Simulation summary

r2SCAN+rVV10 run on AsTe4Ti (space group #12) finished: abs(CQ) for As = 30.1 MHz, max. NQR freq. (As) = 17.3 MHz
r2SCAN+rVV10 run on BaGeSe2 (space group #26) finished: conduction-band density-of-states effective mass = 0.49 m₀, electron effective density of states (Nc) at 300 K = 8.7e+18 cm⁻³, energy distance from the lowest conduction band to the next = 0.34 eV, effective mass (holes) = 0.79 m₀, mh* (DOS) = 1.7 m₀, effective density of states at the valence band edge at 300 K = 5.5e+19 cm⁻³